Q: What does r2SCAN give for Pb₂SeS in P4̄m2?
A: The conventional cell volume is 151.8 Å³ and the number of atoms in the cell is 4.

Task: estimate the PBEsol result for BiAlSe in Cmc2₁.
Answer: cell volume 342.6 Å³ and number of formula units Z 4

Task: estimate the r2SCAN result for InKFr₂H₂F₄ in I4/mmm.
Answer: cell volume V (20 atoms) 403.7 Å³ and volume per atom 20.19 Å³

Q: What does r²SCAN+U give for V₂SeBr₃ in Ima2?
A: The volume of the unit cell (24 atoms) is 619.7 Å³.